Calculated properties

Task: estimate the r2SCANh result for chalcopyrite CdSnAs2 in I-42d.
Answer: magnetic moment 0.00 μB per formula unit

Q: What does r2SCAN give for Cu2MnFeS4 in I-4?
A: The magnetic moment is 1.00 μB per formula unit.

Q: What does r2SCAN give for InCu2Tm2 in P4/mbm, no. 127 (remark: 4f moments left out)?
A: The magnetic moment is 0.00 μB per formula unit.

Task: estimate the PBE0 result for BiBaF5 in R3m, no. 160.
Answer: magnetic moment 0.00 μB per formula unit

Q: What does PBE give for K2IrMoO6 in P4/mmm (remark: another spin order may be lower)?
A: The magnetic moment is 0.74 μB per formula unit.

Q: What does r2SCAN give for HgPt5P in P4/mmm, no. 123?
A: The magnetic moment is 0.00 μB per formula unit.

Task: estimate the HSE06 result for Ba3V2O7 in I4/mmm (remark: other calculations of this phase find no net moment).
Answer: magnetic moment 2.00 μB per formula unit

Q: What does LDA give for Al4NiCo2Ir in P4/mmm, no. 123?
A: The magnetic moment is 0.20 μB per formula unit.

Task: estimate the r2SCAN result for WSi3 in P21/m, no. 11.
Answer: magnetic moment 0.00 μB per formula unit

Q: What does r2SCAN+U+rVV10 give for cubic perovskite thallium manganese chloride?
A: The magnetic moment is 0.00 μB per formula unit.

Q: What does PBEsol give for VBeN2 in P63/mmc, no. 194 (remark: another spin order may be lower)?
A: The magnetic moment is 0.56 μB per formula unit.

Q: What does r2SCAN+D4 give for Al2(CN2)Br4 in C2/m?
A: The magnetic moment is 0.00 μB per formula unit.

Q: What does r2SCAN+U give for Mo6Fe4Ca3O24 in P-1, no. 2?
A: The magnetic moment is 14.00 μB per formula unit.

Q: What does r2SCAN give for Pt8CoFe2 in C2/m, no. 12?
A: The magnetic moment is 11.53 μB per formula unit.

Q: What does r2SCAN give for 2H-NbLiS2 in P63/mmc, no. 194?
A: The magnetic moment is 0.00 μB per formula unit.

Task: estimate the r2SCAN+U result for MoYBa2O6 in C2/m, no. 12.
Answer: magnetic moment 1.0 μB per formula unit

Q: What does r2SCAN give for Mo2NaRb3O8 in P-3m1, no. 164?
A: The magnetic moment is 0.00 μB per formula unit.

Q: What does r2SCAN give for Ga2CuSi2N5 in P-6m2, no. 187?
A: The magnetic moment is 0.00 μB per formula unit.

Q: What does r2SCAN give for BePd2 in I4/mmm, no. 139?
A: The magnetic moment is 0.00 μB per formula unit.

Q: What does r2SCAN give for AgNbO3 in R3c?
A: The magnetic moment is 0.00 μB per formula unit.

Q: What does r2SCAN+rVV10 give for PtSn3O5 in P2/m?
A: The magnetic moment is 0.00 μB per formula unit.

Q: What does rSCAN give for Mg2Mn2S3Se in R3m (remark: not the ground state)?
A: The magnetic moment is 10.0 μB per formula unit.

Q: What does GAM give for Al4CuNiPtCo in I4mm, no. 107 (remark: another spin order may be lower)?
A: The magnetic moment is 1.06 μB per formula unit.

Task: estimate the TPSS result for BaNi2V2O8 in R-3.
Answer: magnetic moment 0.00 μB per formula unit